Calculated properties

TiV2SnS8 (P2/m) was studied in PBEsol+DMFT, where its electronic specific heat coefficient equals 43.92 mJ/(mol K²).